DFT results

With r²SCAN, we obtain for Sr2PtSe in #123 (remark: doubtful: two programs disagree under PBEsol) an electron band mass of 0.21 mₑ.
Calculations on LiYTe2 in R3m with rVV10 yield an electron band mass of 2.38 mₑ.
Calculations on Cs2TaOI5 in I4mm with TASK (remark: doubtful) yield an electron band mass of 1.31 mₑ.
Calculations on KInO2 in #194 with r²SCAN yield an electron band mass of 0.33 mₑ.
With r²SCAN, we obtain for Gd2Sn2O7 in Fd-3m an electron band mass of 0.37 mₑ.
Calculations on AlInGa4P4Sb2 in #1 with optB86b-vdW (remark: doubtful) yield an electron band mass of 0.08 mₑ.
Calculations on BaZn2O3 in #71 with TASK yield an electron band mass of 0.35 mₑ.
Calculations on RbBaNbS4 in #11 with r2SCAN+rVV10 yield an electron band mass of 1.40 mₑ.
With r²SCAN, we obtain for Sn(SeO3)2 in Pa-3 an electron band mass of 0.44 mₑ.
With SCAN+rVV10, we obtain for MgMnMo2O8 in #3 (1 + 1 superlattice) an electron band mass of 1.41 mₑ.
Calculations on orthorhombic chromium(II) iodide with r2SCAN+U+rVV10 yield an electron band mass of 1.90 mₑ.
Calculations on Ca2HgCl6 in #12 with r2SCAN+rVV10 yield an electron band mass of 0.62 mₑ.
With LDA, we obtain for ordered CaTe0.8Se0.2 in #12 (remark: doubtful) an electron band mass of 0.34 mₑ.
Calculations on Sr3BiAs in #59 with r2SCAN+rVV10 yield an electron band mass of 0.53 mₑ.
With GGA-PBEsol, we obtain for MgTiO3 (magnesium titanate) in #63 an electron band mass of 1.11 mₑ.
Calculations on La2YScO6 in P1 with SG4 yield an electron band mass of 0.67 mₑ.